compound	symmetry	theory	result
orthorhombic NiPt$_{6}$Sb	Fmmm, No. 69	r2SCAN	energy above hull (E$_{hull}$) 81 meV/atom; atomization energy per atom 5.26 eV atom⁻¹; electronic density of states at the Fermi level N(E$_{F}$) 0.87 per eV per atom; Sommerfeld constant without mass enhancement 16.40 mJ/(mol K²); ρ 18.22 g cm⁻³; E$_{form}$ (SOC) -0.081 eV atom⁻¹
garnet-type Ca$_{3}$Ga$_{2}$Ge$_{3}$O$_{12}$	-	r2SCAN	50 K vibrational entropy 12 J/(mol K); 100 K vibrational entropy 64 J/(mol K); 200 K vibrational entropy 210 J/(mol K); 298 K vibrational entropy 342 J/(mol K); 600 K vibrational entropy 636 J/(mol K); 1000 K vibrational entropy 878 J/(mol K)
δ-Lu$_{6}$UO$_{12}$	-	r2SCAN	50 K vibrational entropy 38 J/(mol K); 100 K vibrational entropy 124 J/(mol K); 200 K vibrational entropy 291 J/(mol K); 298 K vibrational entropy 431 J/(mol K); 600 K vibrational entropy 724 J/(mol K); 1000 K vibrational entropy 956 J/(mol K)
Co12Ni17	I-43m	r2SCAN	energy above hull (E$_{hull}$) 82 meV/atom; atomization energy per atom 4.62 eV atom⁻¹; electronic density of states at the Fermi level N(E$_{F}$) 0.79 per eV per atom; Sommerfeld constant without mass enhancement 54.2 mJ/(mol K²); ρ 9.04 g cm⁻³
CsTl2CuCl5	I4/mcm	r2SCAN+rVV10	energy above hull (E$_{hull}$) 27 meV/atom; atomization energy per atom 3.13 eV atom⁻¹; electronic density of states at the Fermi level N(E$_{F}$) 0.32 per eV per atom; Sommerfeld constant without mass enhancement 6.75 mJ/(mol K²); ρ 5.10 g cm⁻³; E$_{form}$ (SOC) -1.294 eV atom⁻¹
Sr2Rh4InAs3	P-4m2	r2SCAN	energy above hull (E$_{hull}$) 73 meV/atom; atomization energy per atom 4.41 eV atom⁻¹; electronic density of states at the Fermi level N(E$_{F}$) 0.44 per eV per atom; Sommerfeld constant without mass enhancement 10.3 mJ/(mol K²); ρ 7.98 g cm⁻³
tetragonal VFeRh$_{14}$	P4/mmm, No. 123	r2SCAN	energy above hull (E$_{hull}$) 18 meV/atom; atomization energy per atom 5.47 eV atom⁻¹; electronic density of states at the Fermi level N(E$_{F}$) 1.09 per eV per atom; Sommerfeld constant without mass enhancement 41.1 mJ/(mol K²); ρ 11.82 g cm⁻³
Y4CoTe	Pnma	r2SCAN+DMFT at 600 K with a fixed double counting	minimum of the magnetic-ion character at the VBM and at the CBM (DMFT, 0 if gapless or if the gap is set by a wide band) 0.00 %; electronic heat capacity coefficient by DMFT 13.44 mJ/(mol K²)